{"compound": "W3Nb2Ta4", "space_group": "P-3m1", "method": "r²SCAN", "cell volume [Å³]": 154.4, "number of atoms in the cell": 9}